Calculated properties

Measurements on Cr2O3 (R-3c) find a Curie-Weiss temperature of -485 K (Al2O3 type). Within HSE06 fit to orders, Cr2O3 (space group R-3c) (transition: Néel) is found to have a mean-field Néel temperature T_N from HSE06 energy mapping of 297 K, a Curie-Weiss temperature from HSE06 energy mapping of -204 K, a spin-wave bandwidth (HSE06, total-energy mapping) of 57 meV and a spin-wave speed c from a spin model fitted to HSE06 energies of magnetic orderings of 12.3 km/s.